Sc₄AgIn [C2/m, No. 12] | r²SCAN | number of interstitial electrons per formula unit: 0.21
Cu₂MgSnSe₄ [Pmn2₁, No. 31] | r²SCAN | formation enthalpy: -0.61 eV/atom
BaCu [P6₃/mmc, No. 194] | r2SCAN+rVV10 | exfoliation energy (E_exf): 38.8 meV/Å^2 | exfoliation energy per atom: 165 meV atom⁻¹ | monolayer density of states at the Fermi level: 0.89 per eV per atom | Φ_monolayer: 2.84 eV | layer thickness between outermost atomic planes: 4.12 Å
GaSiTe [R3̄m, No. 166] | r2SCAN+rVV10 | F_vib(50 K): 36 meV atom⁻¹ | F_vib(100 K): 32 meV atom⁻¹ | F_vib(200 K): 12 meV atom⁻¹ | F_vib(298 K): -17 meV atom⁻¹ | F_vib(600 K): -149 meV atom⁻¹ | F_vib(1000 K): -383 meV atom⁻¹